{"formula": "Ni₃Co₄Ag", "sg": "Cm", "xc": "PBEsol", "mean distance from the Ni site to its 12 nearest neighbours [Å]": 2.522}